r2SCAN+rVV10 gives amorphous Sb0.23Te0.77 (remark: a learned potential made the glass) a phonon heat capacity Cv(100 K) in the harmonic approximation of 0.170 J g⁻¹ K⁻¹, a phonon heat capacity Cv(150 K) in the harmonic approximation of 0.184 J g⁻¹ K⁻¹, a phonon heat capacity Cv(200 K) in the harmonic approximation of 0.190 J g⁻¹ K⁻¹, a phonon heat capacity Cv(250 K) in the harmonic approximation of 0.192 J g⁻¹ K⁻¹, a phonon heat capacity Cv(300 K) in the harmonic approximation of 0.194 J g⁻¹ K⁻¹ and a phonon heat capacity Cv(400 K) in the harmonic approximation of 0.195 J g⁻¹ K⁻¹.

AMSET without the carriers' screening of phonons (r2SCAN's bands fitted to HSE06's, with spin-orbit coupling) gives GaAl2N3 (Cmc21) (temperature: 600, bands: hse06, carriers: holes, doping: 19) an AMSET hole drift mobility at T = 600 K of 8 cm2/V·s, a hole drift mobility along the second-best axis at T = 600 K from AMSET of 4 cm2/V·s, a polar optical phonon (POP) fraction of intrinsic hole scattering at 600 K of 86 %, a hole POP scattering rate at 600 K (undoped crystal) of 120.7 per ps, an AMSET-calculated mobility at 600 K for a hole concentration of 10¹⁹ cm⁻³ of 6 cm2/V·s and a hole conductivity σp from AMSET (10¹⁹ holes/cm³, 600 K) of 9 S/cm.